When gallium aluminum antimonide (Ga2AlSb3) (I-4m2) is calculated with r²SCAN+rVV10, the ΔEf is -0.2 eV per atom.
We ran r2SCAN meta-GGA on AcIrAsO (P4/nmm) and found that its ΔEf is -2.0 eV per atom.
When Hf2Ni3Si4 (Cmce) is calculated with r2SCAN meta-GGA, the ΔEf is -0.8 eV per atom.
When rhenium iron boride (ReFeB4) (Pmma) is calculated with DFT (PBEsol), the ΔEf is -0.4 eV per atom.
We ran r2SCAN meta-GGA on lanthanum copper tin germanide (La2Cu4SnGe3) (P-4m2) and found that its ΔEf is -0.5 eV per atom.
We ran SOGGA on intermetallic Cr2FeGa (Immm) (remark: doubtful: it includes the strain energy of another functional's geometry) and found that its ΔEf is -0.1 eV per atom.
We ran r2SCAN meta-GGA on intermetallic Sr3Pd3Al (C2/m) and found that its ΔEf is -0.6 eV per atom.
When strontium ruthenium oxide (Sr7Ru2O12) (Pbam) is calculated with r2SCAN meta-GGA, the ΔEf is -2.5 eV per atom.
When yttrium thallium zirconium telluride (Y3Tl3ZrTe8) (R-3m) is calculated with DFT-LDA (remark: doubtful: it includes the strain energy of another functional's geometry), the ΔEf is -0.9 eV per atom.
When TlAc(PO4)2 (R-3) is calculated with r2SCAN meta-GGA, the ΔEf is -2.5 eV per atom.
When LaVOTe2 (C2/m) is calculated with r²SCAN+rVV10, the ΔEf is -1.9 eV per atom.
When Cd2Sn2SSe2Te (Pmm2) is calculated with DFT (PBEsol), the ΔEf is -0.4 eV per atom.
When cesium silver gold sulfide (CsAg2AuS2) (C2/m) is calculated with r²SCAN+rVV10, the ΔEf is -0.5 eV per atom.
We ran r2SCAN meta-GGA on intermetallic Co4Pd6Pt4Be (I4/mmm) and found that its ΔEf is -0.1 eV per atom.
When Hg2Cd2S3Te (R3m) is calculated with DFT (PBEsol), the ΔEf is -0.4 eV per atom.
When SiP2O7 (C2/c) (no spin) is calculated with r2SCAN meta-GGA, the ΔEf is -2.5 eV per atom.
When LuCuIn (P-62m) is calculated with r²SCAN+rVV10, the ΔEf is -0.5 eV per atom.
We ran vdW-DF-cx on Ca2LaPt2PdGe3 (Amm2) (remark: doubtful: it includes the strain energy of another functional's geometry) and found that its ΔEf is -0.9 eV per atom.
When MnZrS3 (P21/m) is calculated with r2SCAN meta-GGA, the ΔEf is -1.5 eV per atom.
We ran HSE06+D3 on SnONH (Pnma) and found that its ΔEf is -0.8 eV per atom.
We ran r2SCAN meta-GGA on calcium rhodium carbide (Ca3RhC4) (C2/m) and found that its ΔEf is -0.3 eV per atom.
We ran r2SCAN meta-GGA on BaMgF4 (Cmc21) and found that its ΔEf is -4.0 eV per atom.
We ran RPA@r²SCAN on intermetallic VTaNbIr (F-43m) and found that its ΔEf is -0.4 eV per atom.
We ran r2SCAN meta-GGA on intermetallic InGa6Sn2 (C2/m) and found that its ΔEf is 0.1 eV per atom.